Computed values

Compound	Space group	Functional	Result
monoclinic GaTe	-	rev-vdW-DF2	unit-cell volume (Z = 12) 735.8 Å³
Co$_{2}$B	P6$_{3}$/mmc, no. 194	GGA-PBEsol	volume of the conventional unit cell 52.17 Å³; number of formula units Z 2